First-principles data

DFT (r2SCAN) gives γ-BLiO2 an electronic permittivity by r2SCAN of 2.81.